| compound | theory | remark | electron barrier from the first layer into the second [eV] |
|---|---|---|---|
| junction between SrₓPb₁₋ₓSnO₃ (x = 0.5) and BaHfₓTi₁₋ₓO₃ (x = 0.75) grown on La₀.₅Bi₀.₅ScO₃(001) | a dielectric-dependent hybrid + SOC | this method failed a lab check: barrier for electrons | 0.573 |